La2Ag3Al5 [P-4m2] by DFT (r2SCAN) → absorption of a small sphere in water (400 to 700 nm) 16 μm²/μm³, absorption of a small sphere in water (700 to 1350 nm) 4.9 μm²/μm³
Sr2AuGa2 [C2/m] by DFT (r2SCAN) → absorption of a small sphere in water (400 to 700 nm) 35 μm²/μm³, absorption of a small sphere in water (700 to 1350 nm) 6.8 μm²/μm³